First-principles data

IrC6N6H3 (No. 162)
functional: HSE06+BSE
energy of the lowest bright exciton: 5.759 eV
refractive index at 589 nm with excitons: 1.787

SrNiSO6 (No. 149)
functional: HSE06+BSE
energy of the lowest bright exciton: 2.341 eV